Simulation summary

Y3Zr3IrTe2 [P-62m] by r2SCAN meta-GGA → principal EFG component Vzz at the Y site -6.67 ×10²¹ V/m², EFG asymmetry parameter η at the Y site 0.71, principal EFG component Vzz at the Zr site -6.51 ×10²¹ V/m², EFG asymmetry parameter η at the Zr site 0.56, Zr quadrupolar coupling constant CQ (absolute value) 27.7 MHz, Zr NQR frequency ν_NQR (highest line) 7.88 MHz
tetragonal Cu₂PdSnS₄ [I4̄2m] by r2SCAN meta-GGA → avg. Bader charge (Cu) 0.59 e, avg. Bader charge (Pd) 0.28 e, avg. Bader charge (Sn) 1.46 e, avg. Bader charge (S) -0.73 e
triclinic ZnIn₂Se₂S₂ [P1] by r²SCAN with spin–orbit coupling → intrinsic Seebeck coefficient at 900 K -597 uV/K
ScRhF6 [R-3] by HSE06 hybrid DFT → calculated minimum direct energy gap 4.32 eV, calculated Eg^SOC 4.20 eV, calculated smallest same-k valence-to-conduction gap with SOC 4.27 eV
monoclinic SnGe₇As₈Se₈ [P2] by r²SCAN+D3(BJ) → ΔHf -0.20 eV atom⁻¹
monoclinic YCuZn [C2/m] by r²SCAN+rVV10 → mean density of states in a window of roughly ±0.2 eV centred on EF 0.593 states/eV per atom
monoclinic TiNb [P2₁/m] by r2SCAN meta-GGA → magnetic moment per atom 0.01 Bohr magnetons per atom
rhombohedral Sc₃Ir₄Sn [R3̄m] by r2SCAN meta-GGA → volume-specific absorption cross-section σ_abs/V of a small sphere in H₂O (400–700 nm) 16 μm²/μm³, volume-specific absorption cross-section σ_abs/V of a small sphere in H₂O (700–1350 nm) 4.6 μm²/μm³
paraelectric Sn₂P₂S₆ by r2SCAN meta-GGA → Sn RMS displacement per axis at 298 K 0.178 angstrom, P RMS displacement per axis at 298 K 0.122 angstrom, S RMS displacement per axis at 298 K 0.143 angstrom
Fe₂NiGa inverse Heusler alloy by DFT-LDA → mean density of states in a window of roughly ±0.4 eV centred on EF 0.808 states/eV per atom, spin polarization near the Fermi level -30.10 %, largest single-site spin moment (m_max) 2.434 Bohr magnetons, E_MCA (positive: easy axis, negative: easy plane) 0.000 meV atom⁻¹, E_MCA/V (easy axis positive) 0.000 MJ/m³, orbital moment of the most magnetic element 0.056 Bohr magnetons
MgZn2S3 [Imm2], Al on Mg's site by r²SCAN with HSE06 band edges → (+1/0) level relative to the valence band maximum 3.64 eV, (+1/0) level's depth below the conduction band minimum 0.05 eV, (0/-1) level relative to the valence band maximum 3.67 eV, (0/-1) level's depth below the conduction band minimum 0.02 eV
orthorhombic GaAl₂Sb₃ [C222] by DFT (PBEsol) → lowest optical phonon frequency at Γ (imaginary shown as negative) 54.91 cm^-1, lattice thermal conductivity at 300 K, averaged over x, y and z 29.11 W/(m·K), average κL at 300 K (isotopically pure) 29.62 W/(m·K)